Calculated properties

Task: estimate the PBEsol result for VCr₅Sn₂ [P-4m2, No. 115].
Answer: volume of the conventional unit cell 107.6 Å³ and number of formula units Z 1

Task: estimate the LDA result for hexagonal CsMgCl3 [P63/mmc].
Answer: volume of the conventional unit cell 253.2 Å³, number of atoms in the cell 10 and volume per atom 25.32 Å³

Task: estimate the r2SCAN result for Zr₆BP₂ [P-62m, No. 189].
Answer: volume of the conventional unit cell (Z = 1) 162.0 Å³

Task: estimate the r2SCAN result for Cs₂RbKCd₄P₄ [C2/m, No. 12].
Answer: volume of the conventional unit cell 741.8 Å³, number of formula units Z 2 and volume per atom 30.91 Å³

Q: What does PET-OMat-S (machine-learned potential) give for half-Heusler ErNiSb [F-43m, No. 216]?
A: The volume of the conventional unit cell is 251.0 Å³ and the number of atoms in the cell is 12.

Q: What does rVV10 give for Si₆H₁₈F₂N₂Pd [C2/m, No. 12]?
A: The volume of the conventional unit cell is 671.2 Å³ and the number of formula units Z is 2.

Task: estimate the PBE result for HfTi₂C₃ [P-3m1, No. 164].
Answer: volume of the conventional unit cell 65.39 Å³ and number of formula units Z 1

Q: What does HSE12+SOC give for Y₂CrMoCSi₂ [Cm, No. 8]?
A: The volume of the conventional unit cell (Z = 2) is 229.8 Å³.